First-principles data

tetragonal B2CS in I-42d, positive charge carriers (holes) | HSE06 + SOC | highest power factor normalised by the relaxation time at 600 K with a Seebeck coefficient of magnitude no less than 100 microvolts per K: 26 ×10¹⁰ W/(m K² s)
Sc2TiAs3 in P-3m1 | MACE-MPA-0 (machine-learned potential) | mean atomic volume: 19.3 Å³/atom